Computed values

Within DFT-r2SCAN, tetragonal AlIr3Si4Y2 in P-4m2 is found to have a bandwidth of hyperbolic dispersion of 0.00 eV and an average interband ε₂ between 800 and 2500 nm of 33. orthorhombic CrF6MgRb in Imma was studied in r2SCAN+U, where its formation energy per atom equals -3.4 eV atom⁻¹. Within rVV10, Ge3In2S6 in R3m is found to have an elastic stiffness c33 of 39.25 GPa, an elastic stiffness c44 of 14.75 GPa and a ν_VRH of 0.297. Within DFT-r2SCAN, Y4C2F in Imma is found to have a principal EFG component Vzz at the F site of 0.72 ×10²¹ V/m² and a F quadrupolar asymmetry parameter ηQ of 0.61. Within DFT-r2SCAN, cubic CuInNiZr in F-43m is found to have a Zr 4d projected DOS at the Fermi level (states/eV per Zr atom) of 0.66, a Ni 3d projected DOS at the Fermi level (states/eV per Ni atom) of 0.39, a Cu 3d projected DOS at the Fermi level (states/eV per Cu atom) of 0.13, an In 5s projected DOS at the Fermi level (states/eV per In atom) of 0.009 and an In 5p projected DOS at the Fermi level (states/eV per In atom) of 0.22. LiSeH·H2O in C2/m was studied in r2SCAN + spin-orbit coupling, where its valence-band spin splitting equals 0.00 meV, its valence-band spin-splitting constant equals 0.00 eV Å, its energy separation of the spin-split conduction bands equals 0.00 meV and its CB spin-splitting coefficient α equals 0.00 eV Å. hexagonal La3NSn in P6_3/mmc was studied in r2SCAN+rVV10, where its average Bader volume of La equals 24.7 Å^3, its average Bader volume of Sn equals 44.6 Å^3 and its average Bader volume of N equals 13.9 Å^3. orthorhombic La2O4 in Amm2 was studied in DFT-r2SCAN, where its powder d_eff equals 2.31 pm/V, its d_max for E(2ω) ∥ E(ω) equals 3.42 pm/V and its Miller's delta equals 0.078 pm/V.